When hexagonal CaH₂ is calculated with r²SCAN+rVV10, the total spin moment per formula unit is 0.00 μB.
When Br₃LiNa₂ (P3̄m1) is calculated with r2SCAN meta-GGA, the total spin moment per formula unit is 0.00 μB.